r2SCAN meta-GGA gives BaMg2OsH8 in P42/mmc, no. 131 a hole effective mass in the ab plane of 3.1 m_e and a mh* (∥ c) of 3.6 m_e. HSE06 + spin-orbit coupling gives n-type conduction in BaAlH5 in Pna21, no. 33 a thermopower at 900 K for a doping level of 1e+18 cm⁻³ of -763 uV/K, a thermopower at 900 K for a doping level of 1e+19 cm⁻³ of -565 uV/K, a thermopower at 900 K for a doping level of 1e+20 cm⁻³ of -367 uV/K and a thermopower at 900 K for a doping level of 1e+21 cm⁻³ of -175 uV/K. r2SCAN+rVV10 gives Cs3CaSn2Br9 in P-3m1 a centre of gravity of the occupied Br 4p states with respect to the top of the valence band of -2.77 eV. r2SCAN meta-GGA predicts that BaCa2MgCu in P4/mmm has an average QTAIM charge of Ba of 0.67 e, an average QTAIM charge of Ca of 1.11 e, an average QTAIM charge of Mg of 0.64 e and an average QTAIM charge of Cu of -3.27 e. HSE06 hybrid DFT gives Hf2ZrCrN4 in Pmmm, no. 47 a vL (polycrystal) of 6.818 km/s, a transverse sound velocity vt of the polycrystalline aggregate of 4.088 km/s and an elastic-constant Debye temperature TD of 602.4 K. BEEF-vdW predicts that ZrTe2 in R-3m (+1% biaxial strain in the (0001) plane) has a volume of 34.2 Å^3/atom. HSE06 + spin-orbit coupling gives the In0.125Al0.875As0.25Sb0.75/indium arsenide heterojunction, (001) orientation, at the in-plane lattice constant of GaSb an Ec(InAs) - Ec(In0.125Al0.875As0.25Sb0.75) of -1.299 eV, an Ev(In0.125Al0.875As0.25Sb0.75) - Ev(InAs) of 0.151 eV, a calculated bandgap of In0.125Al0.875As0.25Sb0.75 of 1.410 eV and a calculated bandgap of InAs of 0.263 eV. r2SCAN meta-GGA predicts that inverse perovskite Ti3InC has a dNN(Ti–C) of 2.12 angstrom and a dNN(Ti–In) of 2.99 angstrom.